Computed values

Task: estimate the DFT-r2SCAN result for SmTl (Pm-3m).
Answer: ρ 10.40 g/cc, E_hull (compound itself excluded from the hull) -13 meV/atom and electronic DOS g(EF) 0.61 per eV per atom

Q: What does r2SCAN+U give for KNiO₂ (C2/m)?
A: The ρ is 4.57 g/cc.

Q: What does r2SCAN+U give for K₂WCl₆ (C2/m)?
A: The ρ is 3.20 g/cc and the E_hull (compound itself excluded from the hull) is -72 meV/atom.

Task: estimate the r2SCAN+U+rVV10 result for NaFeCl₄ (P2₁/c).
Answer: ρ 2.69 g/cc